DFT results

According to DFT-LDA, antiperovskite Mn₃GaC has a unit cell volume of 52.19 Å³ and a number of formula units Z of 1. According to GGA-PBE, Ta3V8W (R3m) has a volume of the conventional unit cell (hexagonal axes) of 536.7 Å³ and a number of atoms in the cell of 36. According to DFT-LDA, W3Ru (Pm-3m) has a cell volume (Z = 1) of 59.62 Å³. At the r²SCAN level, tetragonal Ti₄MnAl₃ (P4/mmm, No. 123) shows a cell volume V (Z = 1) of 123.0 Å³.